GeIrSe [P2$_{1}$, monoclinic], N$_{Se}$ center, 2a site at x = 0.34, y = 0.26, z = 0.94, growth conditions giving the lowest defect formation energy by r2SCAN with HSE06 band edges (remark: further charges may be stable) -> formation energy ΔE$_{f}$ with the Fermi level at the center of the bandgap 3.27 eV
MnLi$_{5}$ [Cmmm, orthorhombic] by HSE06 (remark: not the ground state; doubtful: it relaxed to a cell whose proportions differ from the given one's by over 8%; without LO-TO splitting) -> highest Γ-point phonon frequency 354 cm⁻¹
delafossite AgScO$_{2}$ by r2SCAN -> centroid of the Ag-projected phonon DOS 108 cm⁻¹, centroid of the Sc-projected phonon DOS 274 cm⁻¹, centroid of the O-projected phonon DOS 435 cm⁻¹
KLiTl2Cl8 [I-4] by r2SCAN+rVV10 -> electron eff. mass (ab plane) 0.54 mₑ, electron mass parallel to the c-axis 0.74 mₑ
ordered Ta$_{0.5}$Nb$_{0.5}$Zn$_{2}$ [F-43m, cubic] by r2SCAN -> elastic constant C$_{11}$ 305 GPa, elastic constant C$_{12}$ 91.8 GPa, elastic constant C$_{44}$ 98.8 GPa
Ce$_{5}$Sn$_{3}$ [P6$_{3}$/mcm, hexagonal] by r2SCAN -> computed band gap in the presence of spin-orbit coupling 0.00 eV
Mg$_{6}$Zn$_{2}$In [Immm, orthorhombic] by r2SCAN -> partial DOS of Zn 3d states at E$_{F}$ per eV and Zn atom 0.006, partial DOS of In 5s states at E$_{F}$ per eV and In atom 0.062, partial DOS of In 5p states at E$_{F}$ per eV and In atom 0.42
SiO$_{2}$ (101) [P4$_{1}$2$_{1}$2] grown on monolayer MoSe$_{2}$ by r2SCAN+rVV10 (remark: this method missed its lab check) -> ion-clamped dielectric constant of the film perpendicular to its plane 2.26